Computed values

With r2SCAN, we obtain for As2Sc3Te [#194] a density ρ of 5.18 g/cm^3, an energy relative to competing phases of -7 meV/atom, a cohesive energy E_c of 4.92 eV/atom and a density of states at the Fermi level of 0.30 per eV per atom.
Calculations on GaRu4V3 [#47] with r2SCAN yield a stiffness matrix element C44 of 116 GPa, a stiffness matrix element C55 of 121 GPa and a stiffness matrix element C66 of 116 GPa.
Calculations on AlCoLa2O6 [#148] with r2SCAN+U yield an E_above_hull of 0.0 meV/atom and a density ρ of 6.99 g/cm^3.
Calculations on LaMg2(100) [Fd-3m]/BaTiO3(100) [P4mm] with r2SCAN+rVV10 yield a shortest interfacial contact distance of 2.15 Å and a dipole potential step across the interface of -0.69 eV.
With r2SCAN, we obtain for PRuTa [#62] (remark: may be too low, without LO-TO splitting) a maximum phonon wavenumber of 425 1/cm.
With optB88-vdW, we obtain for BrCaCl5MgTl2 [#1] a theoretical direct gap E_g,dir of 3.722 eV.
With r2SCAN, we obtain for a configurationally random alloy of Si2.222Te0.778N4 [#1] (remark: The cell didn't keep the structure that is given, since its atoms moved up to 2.0 Å from their sites and the atoms of one kind of site moved 0.86 Å together, so its values are those of a distorted form) a ΔE_mix of 146.3 meV/atom, a solid-solution interaction parameter W of 1.778 eV per shared site, a density ρ of 4.27 g/cm^3 and a unit-cell volume increase over the Vegard value of 1.2 %.
Calculations on Au2MgZr [#123] with r2SCAN yield a Zr 4d partial density of states at the Fermi level per eV per Zr atom of 1.00 and an Au 5d partial density of states at the Fermi level per eV per Au atom of 0.090.
With PBEsol, we obtain for F6SrTe [#225] a mean atomic volume of 22.5 Å³ per atom.
Calculations on Fd-3m Co3O4(100) on R-3m LiCoO2(10-14) with r2SCAN+rVV10 yield a work of separation of 2.11 J m-2, a shortest interfacial contact distance of 1.84 Å and a dipole potential step across the interface of 0.829 eV.
Calculations on Tl3PO3S [P63] with r2SCAN+rVV10 shifted to the HSE06 gap yield a refractive index at 589 nm (E ⊥ c) of 2.38 and a refractive index along the c axis at 589 nm of 2.50.
With r2SCAN+rVV10, we obtain for BiLi7Te2 [#71] a formation energy of -0.92 eV/atom.